PBEsol+D3 gives BeCu2SiTeSe3 in Pm (remark: doubtful: it includes the strain energy of another functional's geometry) an energy relative to the P1 order with 67% unlike pairs of 110.2 meV/atom.